Y6NiSb2 in P-62m, neutral Y interstitial, 27-atom cell; DFT-LDA; density of states within about 0.4 eV of the Fermi level 1.034 states/eV per atom; largest spin moment on one atom 0.000 μB
V-Mn-Co-Ga compound VMnCo4Ga2 in No. 160, ordering with R3m symmetry, 75% of pairs unlike; DFT (PBEsol); density of states within about 0.4 eV of the Fermi level 0.629 states/eV per atom; spin polarisation near the Fermi level 47.31 %; largest spin moment on one atom 2.899 μB; energy relative to the R-3m order with 100% unlike pairs 28.55 meV/atom
Ca2Pd6Sb3 (calcium palladium antimonide) in No. 157, Bi substitutional on Sb, 1 of 9 replaced; rev-vdW-DF2; density of states within about 0.4 eV of the Fermi level 0.409 states/eV per atom
Ca2NbO3 (calcium niobium oxide) in No. 12; DFT (r2SCAN) (remark: doubtful: a missing or small moment may come from starting with too little spin, or none); density of states within about 0.4 eV of the Fermi level 0.241 states/eV per atom
Cu2AlS3 (copper aluminum sulfide) in No. 8; DFT (r2SCAN); density of states within about 0.4 eV of the Fermi level 0.532 states/eV per atom
In4Co4BiSb3 (indium cobalt bismuth antimonide) in No. 215; DFT (PBEsol); density of states within about 0.4 eV of the Fermi level 0.746 states/eV per atom
Sc4ZnAuAg6 in I4mm; DFT (PBEsol); density of states within about 0.4 eV of the Fermi level 0.345 states/eV per atom
MgTa3B8 (magnesium tantalum boride) in No. 191, neutral missing B atom (site 2 of 2), 48-atom simulation cell; r2SCAN+SOC; density of states within about 0.4 eV of the Fermi level 0.226 states/eV per atom
Hf-Zr compound Hf2Zr7 in No. 189; DFT (r2SCAN); density of states within about 0.4 eV of the Fermi level 1.024 states/eV per atom
Ta-Ir-Ni compound TaIrNi4 in No. 216; MS-PBEl; density of states within about 0.4 eV of the Fermi level 0.979 states/eV per atom
Sc-Zn-In compound ScZnIn2 in No. 123, neutral missing In atom, 32-atom simulation cell; DFT (PBEsol); density of states within about 0.4 eV of the Fermi level 0.461 states/eV per atom
Ni12AlSb3 (nickel aluminum antimonide) in No. 123, in the Ni12AlAs3 lattice; DFT-LDA; density of states within about 0.4 eV of the Fermi level 0.584 states/eV per atom
WPd2 in I4/mmm; DFT (r2SCAN); density of states within about 0.4 eV of the Fermi level 0.690 states/eV per atom
Ti-Ni-Pd compound TiNiPd2 in No. 22; DFT-LDA; density of states within about 0.4 eV of the Fermi level 0.756 states/eV per atom; energy of mixing from TiPd3 and TiNi3 in the I4/mmm structure 34.15 meV/atom
Li2GaMnSe4 in P2/m, no spin; N12; density of states within about 0.4 eV of the Fermi level 0.855 states/eV per atom
MgCdTeSe in Cm, 2 + 2 superlattice; DFT (r2SCAN); density of states within about 0.4 eV of the Fermi level 0.073 states/eV per atom